Task: estimate the DFT-r2SCAN result for ordered Ba0.5Sr0.5In3 (#187).
Answer: modulus of rigidity 7.0 GPa, Young's modulus of elasticity 19.5 GPa, Poisson's ratio σ 0.40, ρ 6.17 g/cc, K 29.9 GPa and universal anisotropy index A^U 5.6

Q: What does r²SCAN+rVV10 give for InGaAl3As5 (R3m)?
A: The electron effective mass m* is 0.10 m0.

Task: estimate the r²SCAN+rVV10 with HSE06 band edges result for the Sr_i defect in Ra2SrSe3 (#164) (optimal growth conditions for forming the defect).
Answer: formation energy ΔEf with the Fermi level at the center of the bandgap 0.70 eV

Q: What does DFT-r2SCAN give for Ba2ZnO2F2 (#139)?
A: The Vzz(F) is 0.121 ×10²¹ V/m² and the η of the EFG at F is 0.00.